Simulation summary

GeLa2Sn2Zn6 [Amm2]; vdW-DF2; cell volume: 519.9 Å³; number of formula units Z: 2
KGaH2 [P3121]; r²SCAN; cell volume: 218.2 Å³; number of formula units Z: 3